DFT results

TaNiPt (C2/m), biaxially strained by +1% in the (001) plane by PBEsol+DMFT -> γ 3.810 mJ/(mol K²)
ZnNiP (F-43m) by PBEsol+DMFT -> γ 5.112 mJ/(mol K²)
Sr2Ni4Si3 (I-4m2), at the lattice parameters of Sr2Pt4Si3 by PBEsol+DMFT -> γ 34.578 mJ/(mol K²)
Co5PdAl6 (Cmmm), +0.5% uniaxial strain along [010] by PBEsol+DMFT -> γ 31.92 mJ/(mol K²)
CoNiAgIr (Pmm2), under uniaxial strain of +1% in the [010] direction by PBEsol+DMFT -> γ 64.56 mJ/(mol K²)
YRh2B2C (I4/mmm), 20 GPa by PBEsol+DMFT -> γ 4.284 mJ/(mol K²)
Ir3CoSi2 (Pmc2_1), (1 1 0)-oriented surface, d_slab = 3.5 Å by PBEsol+DMFT -> γ 45.564 mJ/(mol K²)
RuInO4, thin film exposing the (001) face, ≈8-Å-thick layer with the outermost O substituted by Se, indices in the ordered crystal's lattice basis by PBEsol+DMFT -> γ 14.976 mJ/(mol K²)